[r2SCAN+U] Cu4W3MoO16 (P1): EFG V_zz (Mo) = 9.94 ×10²¹ V/m², asymmetry parameter of the electric field gradient at Mo = 0.33, absolute value of the nuclear quadrupole coupling constant of molybdenum = 5.29 MHz, Mo NQR frequency ν_NQR (highest line) = 1.55 MHz
[DFT-r2SCAN] Ni2 Pd1 Pt1 (#123): EFG V_zz (Ni) = 3.28 ×10²¹ V/m², asymmetry parameter of the electric field gradient at Ni = 0.57, absolute value of the nuclear quadrupole coupling constant of nickel = 12.8 MHz, Ni NQR frequency ν_NQR (highest line) = 6.76 MHz, EFG V_zz (Pd) = 2.23 ×10²¹ V/m², asymmetry parameter of the electric field gradient at Pd = 0.00